Simulation summary

triclinic Rb4Th2(P2Se6)3 in P-1, H interstitial (H_i) by r²SCAN+rVV10 with HSE06 band edges → trap level E_t − E_v (+1/-1) 1.31 eV, trap depth E_c − E_t (+1/-1) 1.03 eV